Simulation summary

half-Heusler TbPtSb / PET-OMat-S (machine-learned potential) / unit cell volume (12 atoms): 291.7 Å³
HfZr7Au8In4 (Amm2) / MACE-MPA-0 (machine-learned potential) / unit cell volume: 832.1 Å³ / number of atoms in the cell: 40
CdInPSe (R3m) / PET-MAD-S 1.6 (machine-learned potential) / unit cell volume (hexagonal axes): 325.6 Å³ / number of formula units Z: 3
MgCoGa (P4/nmm) / HSE06 / unit cell volume: 95.26 Å³ / number of atoms in the cell: 6
SmPt3B (P4mm) / r2SCAN / unit cell volume (Z = 1): 80.75 Å³
elpasolite Cs2KVF6 / r2SCAN / unit cell volume: 738.4 Å³ / number of atoms in the cell: 40
WPt (Pmma) / r2SCAN / unit cell volume: 61.00 Å³ / number of atoms in the cell: 4
Ca3La2 (R-3m) / PET-MAD-S 1.6 (machine-learned potential) / unit cell volume (hexagonal axes, Z = 3): 602.4 Å³
Zn2GeSiSbAs3 (P1) / PBEsol / unit cell volume: 185.4 Å³ / number of atoms in the cell: 8 / volume per atom: 23.17 Å³
magnesium scandium sulfide (Cmc21) / r2SCAN / unit cell volume (Z = 4): 537.9 Å³ / volume per atom: 19.21 Å³
Ba2Pt (R-3m) / r2SCAN+rVV10 / unit cell volume (hexagonal axes, Z = 3): 399.7 Å³
In3GaAs4 (P3m1) / PBE / unit cell volume: 225.3 Å³ / number of formula units Z: 1 / volume per atom: 28.16 Å³
RhCo5 (P-62m) / r2SCAN+rVV10 / unit cell volume (6 atoms): 67.27 Å³
4H-cadmium iodide / r2SCAN+D4 / unit cell volume: 219.8 Å³ / number of formula units Z: 2 / volume per atom: 36.63 Å³
BaIrPtS2O4 (C2) / SevenNet-0 (machine-learned potential) / unit cell volume: 322.9 Å³ / number of atoms in the cell: 18 / volume per atom: 17.94 Å³
TlAuSe (P4/nmm) / r2SCAN+rVV10 / unit cell volume (Z = 2): 146.4 Å³ / volume per atom: 24.40 Å³
Ni2CoPd (P4/mmm) / EAM (force field) / unit cell volume: 48.47 Å³ / number of atoms in the cell: 4
Rb3Li2I5 (Immm) / LDA / unit cell volume (20 atoms): 677.5 Å³ / volume per atom: 33.87 Å³
TlScTi2S6 (Pmm2) / PET-OMat-S (machine-learned potential) / unit cell volume (10 atoms): 224.8 Å³
LuPt (Cmcm) / r2SCAN / unit cell volume (8 atoms): 166.2 Å³
YPtAs-type BaPtAs / r2SCAN / unit cell volume (Z = 4): 312.5 Å³
B3AlN3Sb (Pm) / PBEsol / unit cell volume (Z = 1): 89.94 Å³
Zr2CN (R-3m) / LDA / unit cell volume (hexagonal axes, 12 atoms): 145.3 Å³
Pd3Si (Pm-3m) / rev-vdW-DF2 / unit cell volume (4 atoms): 57.11 Å³